crystal	symmetry	case	method	result
ScAsS3	Pnma	-	r2SCAN+rVV10	occupation n_3d per Sc atom 1.6; occupation n_4s per As atom 1.8; DOS-weighted average of E − E_VBM over occupied As 4s states -10.32 eV; occupation n_4p per As atom 2.6; occupation n_3p per S atom 4.6; DOS-weighted average of E − E_VBM over occupied S 3p states -2.42 eV
CrMo2Si2	P4/mbm	-	DFT-PBEsol	highest magnetic moment on any atom 1.95 Bohr magnetons; magnetization 0.00 T; magnitude of the spin polarization at the Fermi level 0.00 %; magnetic energy difference ΔE = E_other − EFM (lowest-energy other order) -82 meV per magnetic atom
Ga2Pt8Ni	C2/m	-	DFT-r2SCAN	EFG tensor eigenvalue Vzz for Ni 4.73 ×10²¹ V/m²; modulus of the nickel nuclear quadrupole coupling e²Qq/h 18.5 MHz; highest nuclear quadrupole resonance frequency of nickel 9.44 MHz; EFG tensor eigenvalue Vzz for Ga -5.58 ×10²¹ V/m²; EFG asymmetry parameter η at the Ga site 0.42
wurtz-kesterite SnZnLi2Se4	-	Sn vacancy defect (VSn)	r2SCAN with HSE06 band edges	300 K emission peak width (FWHM) for capture of a CBM electron by the +1 charge state 0.44 eV